{"formula": "CaLa2YIn8", "sg": "#160", "xc": "r²SCAN", "cell volume (hexagonal axes) [Å³]": 960.8, "number of atoms in the cell": 36}
{"formula": "Ge4S3Se", "sg": "#65", "xc": "GGA-PBE", "volume of the conventional unit cell [Å³]": 333.7, "number of atoms in the cell": 16}
{"formula": "Hf5Bi4", "sg": "I4/m", "xc": "r²SCAN", "unit cell volume [Å³]": 473.8, "number of formula units Z": 2, "volume per atom [Å³]": 26.32}
{"formula": "LuF3", "sg": "P-3m1", "xc": "GGA-PBEsol", "volume of the unit cell [Å³]": 55.05, "number of atoms in the cell": 4}
{"formula": "PdSe", "sg": "#225", "xc": "rVV10", "unit cell volume [Å³]": 153.4, "number of formula units Z": 4}
{"formula": "K2NaI3", "sg": "#71", "xc": "HSE", "unit cell volume [Å³]": 500.8, "number of atoms in the cell": 12}
{"formula": "YPd5Te", "sg": "#123", "xc": "BEEF-vdW", "unit cell volume (Z = 1) [Å³]": 134.3}
{"formula": "Ta4Co5", "sg": "I4/mmm", "xc": "SevenNet-0 (machine-learned potential)", "volume of the conventional unit cell (Z = 2) [Å³]": 244.5}
{"formula": "Ti2I5Br", "sg": "Amm2", "xc": "r2SCAN+U+rVV10", "unit-cell volume [Å³]": 576.2, "number of formula units Z": 2}
{"formula": "SrGa2UBr8", "sg": "#10", "xc": "r2SCAN+U", "cell volume (Z = 1) [Å³]": 448.2}
{"formula": "InAl3Sb4", "sg": "#215", "xc": "GGA-PBE", "unit cell volume [Å³]": 251.9, "number of formula units Z": 1}
{"formula": "ZrTiN2", "sg": "R-3m", "xc": "GGA-PBEsol", "volume of the conventional unit cell (hexagonal axes) [Å³]": 126.7, "number of formula units Z": 3, "volume per atom [Å³]": 10.56}
{"formula": "MgLa6Al", "sg": "#123", "xc": "GGA-PBEsol", "volume of the conventional unit cell (Z = 1) [Å³]": 242.7}
{"formula": "Hf3PtSe8", "sg": "#1", "xc": "rev-vdW-DF2", "unit cell volume [Å³]": 577.9, "number of formula units Z": 2}
{"formula": "RbCsO6", "sg": "#65", "xc": "r²SCAN", "unit-cell volume [Å³]": 315.6, "number of atoms in the cell": 16, "volume per atom [Å³]": 19.72}
{"formula": "RbAu", "sg": "#63", "xc": "r2SCAN+rVV10", "unit cell volume [Å³]": 276.6, "number of atoms in the cell": 8, "volume per atom [Å³]": 34.58}